Al9Ca2Sr3 (space group R-3m) by r2SCAN => dip position in the reflection spectrum 630 nm, reflectance at the dip minimum 54 %
C14H18Cl2N2Pt (space group P21/c) by r2SCAN+rVV10 => volume 9.8 Å3/atom